| Crystal | Symmetry | Case | Method | Result |
|---|---|---|---|---|
| NaAlNpO5 | C2/c | - | r²SCAN+U | number of electrons in occupied 3p states per Al atom 0.6; band center ε_3p − E_VBM of occupied Al states -2.96 eV; number of electrons in occupied 6d states per Np atom 1.7; band center ε_6d − E_VBM of occupied Np states -3.11 eV; number of electrons in occupied 5f states per Np atom 3.5; band center ε_5f − E_VBM of occupied Np states -1.33 eV |
| K2Zr(BO3)2 | #166 | hole transport | r²SCAN + SOC | Seebeck coefficient at 900 K and a carrier concentration of 1e+18 cm⁻³ 733 μV K⁻¹; Seebeck coefficient at 900 K and a carrier concentration of 1e+19 cm⁻³ 534 μV K⁻¹; Seebeck coefficient at 900 K and a carrier concentration of 1e+20 cm⁻³ 337 μV K⁻¹; Seebeck coefficient at 900 K and a carrier concentration of 1e+21 cm⁻³ 146 μV K⁻¹ |